Computed values

crystal  space group  case  theory  result
tetragonal MgCN2 (magnesium carbodiimide)  I-42d, No. 122  at 300 K  r²SCAN  frequency ω at which the normalized cumulative κL of 100 nm grains reaches 50% 89 cm-1
alpha-phosphorus(V) nitride  C2/c, No. 15  at 600 K  r²SCAN  frequency ω at which the normalized cumulative κL of 100 nm grains reaches 50% 224 cm-1; frequency ω at which the normalized cumulative κL of 100 nm grains reaches 90% 663 cm-1